{"compound": "perovskite sodium trifluorozincate", "system": "electron transport", "method": "r²SCAN+SOC", "Seebeck coefficient at 600 K (doping 1e+18 per cm³) [μV/K]": -494, "Seebeck coefficient at 600 K (doping 1e+19 per cm³) [μV/K]": -298, "Seebeck coefficient at 600 K (doping 1e+20 per cm³) [μV/K]": -124}
{"compound": "CaMg2Au4Al", "space_group": "R-3m", "method": "r2SCAN meta-GGA", "width of hyperbolic range [eV]": 0.00, "mean interband ε2 from 800 to 2500 nm": 44}
{"compound": "MgMnGe2O6", "space_group": "C2/c", "method": "HSE06 hybrid DFT", "electronic permittivity": 3.32, "refractive index": 1.82, "birefringence": 0.041, "reflectance below the gap": 0.085, "electronic polarisability [Å³ per formula unit]": 11.9}
{"compound": "ordered W0.5Mo0.5Se2", "space_group": "P-6m2", "system": "V_{Mo}", "method": "HSE06 hybrid DFT", "transition level above valence band (+1/0) [eV]": 0.05, "transition level below conduction band (+1/0) [eV]": 1.37, "transition level above valence band (0/-1) [eV]": 0.40, "transition level below conduction band (0/-1) [eV]": 1.02, "transition level above valence band (-1/-2) [eV]": 1.06, "transition level below conduction band (-1/-2) [eV]": 0.35}
{"compound": "SbTeI", "space_group": "C2/m", "system": "electrons", "method": "HSE06+SOC", "highest power factor over relaxation time (300 K) [×10¹⁰ W/(m K² s)]": 4.3, "highest power factor over relaxation time (600 K) [×10¹⁰ W/(m K² s)]": 12, "highest power factor over relaxation time (900 K) [×10¹⁰ W/(m K² s)]": 20}
{"compound": "Sr8Ag3Au2", "space_group": "Cmmm", "method": "r2SCAN meta-GGA", "unscreened plasma energy of free electrons [eV]": 2.64, "least unscreened plasma energy over polarisations [eV]": 2.18, "lowest plasmon [eV]": 6.93, "plasmonic quality −ε1/ε2 at 633 nm": 1.4, "sunlight absorbed by an opaque piece [%]": 37, "daylight through a 10 nm film [%]": 57}
{"compound": "Ba4PCl5", "space_group": "Immm", "method": "r²SCAN+rVV10", "mean electron effective mass [m_e]": 0.56}
{"compound": "AgCd2GaTe4", "space_group": "I-42m", "method": "r²SCAN+SOC", "remark": "The undoped crystal's own electrons and holes change the coefficient by 10 μV/K or more up to 10¹⁸ per cm³ at 900 K, and the second set's often at heavier doping and lower temperature too. Those values hang on the gap, and on giving electrons and holes the same relaxation time. r2SCAN usually makes a gap too narrow. HSE06 gives these bands a gap of 1.18 eV", "undoped Seebeck coefficient with scattering by density of states (600 K) [μV/K]": -663, "undoped Seebeck coefficient with scattering by density of states (900 K) [μV/K]": -438}